First-principles data

## Mg3Rh2Pd (Cmmm)
r2SCAN meta-GGA results
energy above the ground-state hull: 0.0 meV per atom
cohesive energy of the solid: 3.93 eV per atom
density of states at the Fermi level: 0.38 per eV per atom
γ_band: 5.34 mJ/(mol K²)
ρ: 7.11 g/cc

## PtZnSi (F-43m)
r²SCAN, harmonic results
ratio of upper to lower edge energy of the lowest-energy phonon gap with the r2SCAN meta-GGA (taken as 1 if gapless): 1.24
phonon zero-point energy computed with the r2SCAN functional: 31.1 meV per atom
r2SCAN vibrational entropy at 298 K: 109.5 J/(mol K)

## La2Au3Al5 (Ibam)
r2SCAN meta-GGA results
energy above the ground-state hull: 0.0 meV per atom
cohesive energy of the solid: 4.39 eV per atom
density of states at the Fermi level: 0.44 per eV per atom
γ_band: 10.4 mJ/(mol K²)
ρ: 8.03 g/cc
formation enthalpy with spin-orbit coupling: -0.809 eV per atom

## HfV3Si2C2 (P3m1)
PBEsol+DMFT results
Sommerfeld coefficient: 14.888 mJ/(mol K²)

## Ti2MnSi3 (P63/mmc)
r2SCAN meta-GGA results
energy above the ground-state hull: 88 meV per atom
cohesive energy of the solid: 5.00 eV per atom
density of states at the Fermi level: 0.60 per eV per atom
γ_band: 8.46 mJ/(mol K²)
ρ: 4.98 g/cc

## KGeON (Pca21)
r2SCAN meta-GGA results
entropy of lattice vibrations at 50 K: 6.0 J/(mol K)
entropy of lattice vibrations at 100 K: 24.0 J/(mol K)
entropy of lattice vibrations at 200 K: 59.2 J/(mol K)
entropy of lattice vibrations at 298 K: 87.2 J/(mol K)
entropy of lattice vibrations at 600 K: 146.8 J/(mol K)
entropy of lattice vibrations at 1000 K: 195.2 J/(mol K)

## Ba2CoZn4 (I4/mmm)
r2SCAN meta-GGA results
energy above the ground-state hull: 135 meV per atom
cohesive energy of the solid: 2.16 eV per atom
density of states at the Fermi level: 0.40 per eV per atom
γ_band: 6.65 mJ/(mol K²)
ρ: 5.17 g/cc

## HfTi4Rh (C2/m)
r2SCAN meta-GGA results
energy above the ground-state hull: 35 meV per atom
cohesive energy of the solid: 5.40 eV per atom
density of states at the Fermi level: 0.80 per eV per atom
γ_band: 11.28 mJ/(mol K²)
ρ: 7.64 g/cc
formation enthalpy with spin-orbit coupling: -0.310 eV per atom

## Al2(HPO3)3 (P63/m)
r2SCAN meta-GGA results
Cv (T = 50 K): 26 J/(mol K)
Cv (T = 100 K): 78 J/(mol K)
Cv (T = 200 K): 168 J/(mol K)
Cv (T = 298 K): 230 J/(mol K)
Cv (T = 600 K): 330 J/(mol K)
Cv (T = 1000 K): 379 J/(mol K)

## ScZn2 (P-62m)
r2SCAN meta-GGA results
energy above the ground-state hull: 19 meV per atom
cohesive energy of the solid: 2.71 eV per atom
density of states at the Fermi level: 0.40 per eV per atom
γ_band: 2.85 mJ/(mol K²)
ρ: 5.73 g/cc

## As2SeS2 (P21/c)
r²SCAN+rVV10 results
entropy of lattice vibrations at 50 K: 25.5 J/(mol K)
entropy of lattice vibrations at 100 K: 65.0 J/(mol K)
entropy of lattice vibrations at 200 K: 128.0 J/(mol K)
entropy of lattice vibrations at 298 K: 172.0 J/(mol K)
entropy of lattice vibrations at 600 K: 255.5 J/(mol K)
entropy of lattice vibrations at 1000 K: 318.0 J/(mol K)

## CaPdCoP2 (F222)
PBEsol+DMFT results
Sommerfeld coefficient: 20.470 mJ/(mol K²)

## Nb4GeC2Sb (P-6m2)
r2SCAN meta-GGA results
energy above the ground-state hull: 63 meV per atom
cohesive energy of the solid: 6.45 eV per atom
density of states at the Fermi level: 0.56 per eV per atom
γ_band: 10.56 mJ/(mol K²)
ρ: 8.09 g/cc
formation enthalpy with spin-orbit coupling: -0.529 eV per atom

## InNiGe (F-43m), (110) surface, 4.2 Å film
PBEsol+DMFT results
Sommerfeld coefficient: 4.461 mJ/(mol K²)

## CaPtSn4 (P21/m)
r2SCAN meta-GGA results
energy above the ground-state hull: 106 meV per atom
cohesive energy of the solid: 3.88 eV per atom
density of states at the Fermi level: 0.37 per eV per atom
γ_band: 5.28 mJ/(mol K²)
ρ: 7.90 g/cc
formation enthalpy with spin-orbit coupling: -0.404 eV per atom

## Zr6PdBi2 (P-62m)
PBEsol+DMFT results
Sommerfeld coefficient: 15.588 mJ/(mol K²)

## K2NaRuF6 (P21/c)
r2SCAN meta-GGA results
Cv (T = 50 K): 63 J/(mol K)
Cv (T = 100 K): 131 J/(mol K)
Cv (T = 200 K): 193 J/(mol K)
Cv (T = 298 K): 218 J/(mol K)
Cv (T = 600 K): 240 J/(mol K)
Cv (T = 1000 K): 246 J/(mol K)

## Ti4Ir3RhSb4 (P-43m)
GGA-PBEsol results
directionally averaged linear coefficient of thermal expansion (CTE) at room temperature: 6.615 ppm/K
Grüneisen coefficient at a temperature of 300 K: 1.643
C_P(T = 300 K): 281.5 J/(mol K)
third-law entropy at 298.15 K: 372.1 J/(mol K)
linear birefringence (e-ray index minus o-ray index): 0.000

## Ti3RhPtIn3 (P-6)
r2SCAN meta-GGA results
energy above the ground-state hull: 2 meV per atom
cohesive energy of the solid: 4.64 eV per atom
density of states at the Fermi level: 0.47 per eV per atom
γ_band: 8.80 mJ/(mol K²)
ρ: 9.15 g/cc
formation enthalpy with spin-orbit coupling: -0.595 eV per atom

## monoclinic NbTe2 (C2/m)
r²SCAN+rVV10 results
energy above the ground-state hull: 0.0 meV per atom
cohesive energy of the solid: 4.47 eV per atom
density of states at the Fermi level: 0.37 per eV per atom
γ_band: 2.58 mJ/(mol K²)
ρ: 7.23 g/cc
formation enthalpy with spin-orbit coupling: -0.544 eV per atom
experiment: Sommerfeld coefficient 3 mJ/(mol K²), density 7.62 g/cm³

## AuSc5Se4 (I4/m)
r2SCAN meta-GGA results
energy above the ground-state hull: 22 meV per atom
cohesive energy of the solid: 4.99 eV per atom
density of states at the Fermi level: 0.31 per eV per atom
γ_band: 7.3 mJ/(mol K²)
ρ: 5.91 g/cc
formation enthalpy with spin-orbit coupling: -1.631 eV per atom

## Ni9PtGe2 (P4/mmm)
r2SCAN meta-GGA results
energy above the ground-state hull: 43 meV per atom
cohesive energy of the solid: 4.76 eV per atom
density of states at the Fermi level: 1.13 per eV per atom
γ_band: 31.9 mJ/(mol K²)
ρ: 10.6 g/cc
formation enthalpy with spin-orbit coupling: -0.151 eV per atom

## ZrTiMn4 (R3m), double counting: fixed, bands: pbesol, kelvin: 600
PBEsol+DMFT at 600 K with a fixed double counting results
percentage of magnetic-ion-derived states at the poorer edge of the DMFT gap E_g, reported as 0 if E_g is zero or set by a wide band: 0.00 %
electronic heat capacity coefficient by DMFT: 93.0 mJ/(mol K²)

## ErCrTeO6 (P-31c)
r²SCAN+U results
entropy of lattice vibrations at 50 K: 9.0 J/(mol K)
entropy of lattice vibrations at 100 K: 36.0 J/(mol K)
entropy of lattice vibrations at 200 K: 97.2 J/(mol K)
entropy of lattice vibrations at 298 K: 154.8 J/(mol K)
entropy of lattice vibrations at 600 K: 285.3 J/(mol K)
entropy of lattice vibrations at 1000 K: 393.3 J/(mol K)